Calculated properties

When Sc6RhIn2 (P-62m, hexagonal) is calculated with r²SCAN, the energy of formation is -0.55 eV per atom.

We ran r²SCAN on BaAu3As (I4mm, tetragonal) and found that its energy of formation is -0.59 eV per atom.

When V2WAl (P42/mmc, tetragonal) is calculated with PET-OMat-S (machine-learned potential), the energy of formation is -0.12 eV per atom.

We ran HSE06+D3 on TlInSe2 (thallium indium diselenide) (I4/mcm, tetragonal) and found that its energy of formation is -0.62 eV per atom.

When Sc2Mg2Zr4Nb2Al9 (P-6m2, hexagonal) is calculated with r²SCAN, the energy of formation is -0.44 eV per atom.

When Nb5Cu (Cmmm, orthorhombic) is calculated with r²SCAN, the energy of formation is 0.03 eV per atom.

When BaSr2WN4 (Pbca, orthorhombic) is calculated with r²SCAN, the energy of formation is -1.20 eV per atom.

We ran LDA on NbS2 (niobium disulfide) (R3m, rhombohedral) and found that its energy of formation is -1.24 eV per atom. Measurements on NbS2 (phase not stated) find a formation enthalpy of -356 kJ/mol (298.15 K).

When Pb5S3Se2 (Immm, orthorhombic) is calculated with PBEsol, the energy of formation is -0.55 eV per atom.

When Ca2Cu3O5 (Cmmm, orthorhombic) is calculated with r²SCAN, the energy of formation is -1.74 eV per atom.

We ran r²SCAN on Sc3Ru2Ir (P4/mmm, tetragonal) and found that its energy of formation is -0.77 eV per atom.

When LiSiS (R-3m, rhombohedral) is calculated with r2SCAN+D4, the energy of formation is -0.92 eV per atom.